* tetragonal Mg₃SiS₄Br₂ in I4₁/amd, #141: r2SCAN net magnetic moment 0.00 μB per formula unit
* rhombohedral Li₄CaP₂ in R3̄m, #166: r²SCANh net magnetic moment 0.00 μB per formula unit
* cubic Er₂Ir₆B in Fm3̄m, #225: PBEsol (remark: 4f moments left out) net magnetic moment 0.00 μB per formula unit
* Nb3WMo in I4mm: r²SCAN+rVV10 net magnetic moment 0.00 μB per formula unit
* orthorhombic PaPu₂F₁₁ in Ibam, #72: r²SCAN+U net magnetic moment 10.00 μB per formula unit
* triclinic Mn₃Os in P1, #1: r2SCAN net magnetic moment 0.6 μB per formula unit
* KIn2S3 in P-3m1: r²SCAN+rVV10 net magnetic moment 0.00 μB per formula unit
* MnPt3 in Cmmm: r2SCAN net magnetic moment 0.00 μB per formula unit
* tetragonal ScMg₂Si₂ in P4/mbm, #127: r2SCAN net magnetic moment 0.00 μB per formula unit
* Ruddlesden-Popper SrNdCoO₄ in I4mm, #107: r2SCAN (remark: 4f moments left out) net magnetic moment 0.00 μB per formula unit
* tetragonal Pd₉Ag₂Au in P4/mmm, #123: r2SCAN net magnetic moment 1.18 μB per formula unit
* monoclinic Tl₃Mn₂VSe₆ in C2/m, #12: r2SCAN net magnetic moment 10.18 μB per formula unit
* NbMnCo in Amm2: PBE net magnetic moment 0.46 μB per formula unit
* rhombohedral MoBO₃ in R3̄c, #167: PBEsol net magnetic moment 0.00 μB per formula unit
* trigonal Ca₂ScAsS₂ in P3m1, #156: r²SCAN+rVV10 net magnetic moment 0.00 μB per formula unit
* orthorhombic Rb₂CrF₅ in Pnma, #62: r²SCAN+rVV10 net magnetic moment 0.00 μB per formula unit
* TiNi4H in Cmmm: r2SCAN net magnetic moment 0.00 μB per formula unit
* cubic Ti₂WRe in Fm3̄m, #225: r2SCAN net magnetic moment 0.00 μB per formula unit
* orthorhombic InAlTeS₂ in Cmc2₁, #36: HSE06+D3 net magnetic moment 0.00 μB per formula unit
* tetragonal GdAgO in P4/nmm, #129: PBEsol+SOC (remark: another spin order may be lower) net magnetic moment 6.93 μB per formula unit
* monoclinic ZnGaSiAs₃ in Cm, #8: r2SCAN net magnetic moment 0.00 μB per formula unit
* Ni7B in Cmcm: r2SCAN net magnetic moment 3.48 μB per formula unit
* rhombohedral Al₂(CN₂)₃ in R3̄c, #167: HSE06 net magnetic moment 0.00 μB per formula unit
* MnZnCl2Br2 in C2/m: LDA (VWN)+U (remark: another spin order may be lower) net magnetic moment 5.00 μB per formula unit